Calculated properties

At the DFT (LDA) level, europium zinc chloride (EuZnCl4) (I41/a) shows a 1/α at 30.4 nm (TDDFT) of 48.9 nm, a 1/α at 58.4 nm (TDDFT) of 12.4 nm, a R(30.4 nm) from TDDFT of 0.48 %, a R(58.4 nm) from TDDFT of 5.5 % and an absorption length ratio L_abs(30.4 nm)/L_abs(58.4 nm) of 3.9. Experimentally, unstrained MgO (Fm-3m) has a band gap of 7.7 eV (approximate). According to PBE0@PBE, MgO (Fm-3m) (+3% shear strain between [110] and [001]) has a calculated electronic band gap of 7.03 eV. At the DFT (r2SCAN) level, intermetallic CaBi3 (I4/mmm) shows a volume of 30.9 Å3/atom. In experiments on NbB2 (hexagonal, P6/mmm) at ambient pressure, the density is 6.97 g/cm³. In experiments on NbB2 (ε, hexagonal, P6/mmm) at ambient pressure, a = 3.089, c = 3.303 Å. At the DFT (PBEsol) level, AlB2-type niobium diboride (at 6 GPa) shows a length of lattice vector a of 3.078 Å, a unit cell dimension c of 3.263 Å, a ρ of 7.103 g cm⁻³, a nearest-neighbor distance averaged over all atoms of 1.989 Å, a minimum distance from B to its nearest neighbors of 1.777 Å and a first-shell B bond distance (max.) of 1.777 Å. At the DFT (r2SCAN) level, vanadium chromium boride (VCr2B2) (P42/mnm) shows an incompressibility of 304 GPa. According to r2SCAN+D4, bismuth rhodium sulfide (BiRhS) (P213) has a me* of 0.93 m₀. At the DD-r2SCANH with spin-orbit coupling level, Sr(SCN)2 (P-4m2) shows a calculated electronic band gap of 6.04 eV. According to DD-r2SCANH with spin-orbit coupling, cesium lithium rhenium oxide (CsLiRe2O8) (P-3m1) has a calculated electronic band gap of 8.15 eV. At the rev-vdW-DF2 level, a sheet of MoSeTe (P63mc) (1 layer) shows an energy of cleavage of 0.38 J/m^2. According to PBEsol on HSE06 bands with spin–orbit coupling, TiSi2C3 (I-4m2) (remark: doubtful) has a hole mobility μh at 300 K (averaged over directions) of 268.9 cm2/V·s, a μh in the basal plane at 300 K of 231.6 cm2/V·s, a μh,c (300 K) of 343.6 cm2/V·s, a mean mobility of holes parallel to the strained plane at 300 K of 231.6 cm2/V·s and a hole drift mobility perpendicular to the plane of strain (T = 300 K) of 343.6 cm2/V·s. According to optB88-vdW, LaTaN2O (Fmmm) has a volume of 13.4 Å3/atom. Experimentally, SiO2 (amorphous) has an electron mass of 0.5 m_e (film, tunnelling effective mass, thermally grown thin oxide, Fowler-Nordheim tunnelling). At the AM05 level, stishovite (silica) (-3.6% uniaxial strain along [110]) shows a me* of 0.52 m₀.